* AuGe$_2$O$_3$(BO$_3$) [C2/c]: r²SCAN volume of the conventional unit cell (Z = 8) 948.8 Å³
* beta-Ag$_2$Te [P2$_1$/c]: r²SCAN+rVV10 volume of the conventional unit cell (Z = 4) 269.8 Å³